Q: What does HSE06 give for Ga4Al2PSb5 in R3?
A: The unit cell volume (hexagonal axes) is 986.9 Å³, the number of formula units Z is 3 and the volume per atom is 27.41 Å³.

Q: What does r2SCAN give for orthorhombic FeInUS₃ in Cmcm?
A: The unit cell volume is 575.8 Å³ and the number of formula units Z is 4.

Q: What does r2SCAN+D4 give for triclinic Cu₂ZrCl₆ in P1?
A: The unit cell volume is 626.4 Å³ and the number of atoms in the cell is 27.

Task: estimate the PET-OMat-S (machine-learned potential) result for orthorhombic WCrMo in Fmm2.
Answer: unit cell volume (12 atoms) 174.9 Å³ and volume per atom 14.58 Å³

Task: estimate the PBEsol result for monoclinic Hf₅Nb₃In₄ in Cm (remark: doubtful: it relaxed to a cell whose proportions differ from the given one's by over 8%).
Answer: unit cell volume 481.9 Å³ and number of atoms in the cell 24

Task: estimate the SG4 result for tetragonal Ta₄MnCo in I422.
Answer: unit cell volume 184.4 Å³ and number of formula units Z 2

Task: estimate the HSE06 result for Ca4Sn2S3O5 in Pm.
Answer: unit cell volume (14 atoms) 244.3 Å³ and volume per atom 17.45 Å³

Task: estimate the PBE result for cubic CdNiO₂ in Fd3̄m.
Answer: unit cell volume (Z = 16) 727.8 Å³ and volume per atom 11.37 Å³

Q: What does r2SCAN+rVV10 give for rhombohedral MgSb₂I₂ in R3̄m?
A: The unit cell volume (hexagonal axes, 15 atoms) is 532.2 Å³ and the volume per atom is 35.48 Å³.

Q: What does r2SCAN give for hexagonal Ba₂Au₃In₆ in P6̄2m?
A: The unit cell volume (Z = 1) is 300.7 Å³.

Task: estimate the r2SCAN result for monoclinic CdI₃ in C2.
Answer: unit cell volume 728.4 Å³ and number of atoms in the cell 16

Task: estimate the r2SCAN result for tetragonal V₃Fe₅Zn₂ in P4mm.
Answer: unit cell volume 251.8 Å³ and number of atoms in the cell 20

Task: estimate the r2SCAN+U result for rhombohedral CuNiRu₂O₆ in R3.
Answer: unit cell volume (hexagonal axes, 30 atoms) 309.0 Å³

Task: estimate the SevenNet-l3i5 (machine-learned potential) result for monoclinic CsCrCl₃ in C2/m (remark: not the ground state).
Answer: unit cell volume 603.7 Å³ and number of formula units Z 4

Q: What does r2SCAN+rVV10 give for tetragonal CuBSe₂ in P4̄m2?
A: The unit cell volume is 67.24 Å³ and the number of atoms in the cell is 4.

Task: estimate the r2SCAN result for orthorhombic Co₆GaAl₅ in Cmmm.
Answer: unit cell volume 271.0 Å³ and number of atoms in the cell 24